Simulation summary

r²SCAN+U shifted to the HSE06 gap run on Li3Ni4SbO8 (space group C2/m) finished: onset of direct absorption at 1 per μm = 4.42 eV, theoretical onset above band gap = 1.12 eV, onset of direct absorption at 10 per μm = 4.79 eV, direct absorption at 589 nm = 0.00 per μm, efficiency of an ideal solar cell 0.5 μm thick by direct absorption = 0.0 %
r2SCAN run on Sn3Pd4MgSr2 (space group P-4m2) finished: resistivity times mean free path along worst axis = 24.6 ×10⁻¹⁶ Ω m²
HSE06 run on C16H20CuMo6N6O22 (space group P-1) finished: theoretical band gap = 3.82 eV
r²SCAN with HSE06 band edges run on CdMgSi2As4 (space group I-4), Mg_Cd, under the most favorable growth conditions for the defect finished: formation energy with Fermi level at valence band top (charge 0) = -0.03 eV